Calculated properties

Au$_3$Rb$_3$As$_2$ [R$\bar{3}$m] | HSE06 | computed minimum direct energy gap: 1.84 eV